crystal & symmetry & theory & real part of the relative permittivity at 633 nm & ε″(633 nm) \\
\hline
Sr$_2$MgIn$_4$Ga$_3$ & P-4m2 & DFT-r2SCAN & -3.1 & 30 \\
HfNbAu & P4/nmm & DFT-r2SCAN & 6.9 & 18 \\
Fe$_5$Pd & Cmmm & DFT-r2SCAN & -5.1 & 16 \\
Ba$_2$Au$_3$SnGe$_4$ & P-4m2 & DFT-r2SCAN & 0.27 & 21 \\
ZrNi$_{15}$Ge$_4$ & P4/mmm & DFT-r2SCAN & -13 & 27 \\
Ba$_2$RhPtGe & P4/nmm & DFT-r2SCAN & 5.5 & 10 \\
Ag$_4$Te$_3$Se$_2$ & C2/m & r2SCAN+rVV10 & 4.6 & 14 \\
CaLaCu$_2$ & Amm2 & DFT-r2SCAN & -6.0 & 9.1 \\
BaAg6In4 & P-6 & DFT-r2SCAN & -12 & 11 \\
SrLaIn$_2$ & Pmmm & DFT-r2SCAN & -5.6 & 19 \\
WTeS & F-43m & DFT-r2SCAN & 7.2 & 4.9 \\
MgGaSn$_4$ & P2$_1$/c & DFT-r2SCAN & -35 & 28 \\